## Ti2B2N (R-3m)
r2SCAN results
cell volume V (hexagonal axes, 30 atoms): 267.0 Å³

## Ga2PSb (P-4m2)
PBE+D3(BJ) results
unit cell volume: 97.77 Å³
number of formula units Z: 1

## Li2TaNbN4 (C2/m)
LDA results
unit cell volume: 159.6 Å³
number of formula units Z: 2

## CaH4O2Br2 (C2/m)
HSE06 results
unit cell volume (18 atoms): 352.4 Å³

## Ba4BiSb (I4mm)
PET-MAD-S 1.6 (machine-learned potential) results
cell volume: 524.3 Å³
number of formula units Z: 2

## AlInP2 (P-4m2)
GFN1-xTB (tight binding) results
unit cell volume: 95.01 Å³
number of atoms in the cell: 4
volume per atom: 23.75 Å³

## In3GaNAs3 (Cm)
PBEsol results
unit cell volume (16 atoms): 369.8 Å³

## Cu2CdGeTe2Se2 (C2)
r2SCAN+rVV10 results
conventional cell volume: 406.6 Å³
number of formula units Z: 2
volume per atom: 25.41 Å³

## Zr2Al3Ni (R-3m)
SevenNet-l3i5 (machine-learned potential) results
unit cell volume (hexagonal axes): 302.1 Å³
number of atoms in the cell: 18

## MnScSb2 (P-3m1)
PET-OMat-S (machine-learned potential) results
volume of the unit cell (4 atoms): 90.79 Å³
volume per atom: 22.70 Å³

## La2HfTiO7 (Imma)
PBE results
cell volume V (44 atoms): 606.1 Å³

## CoCu6Al7 (P2/m)
r2SCAN results
unit cell volume: 176.8 Å³
number of atoms in the cell: 14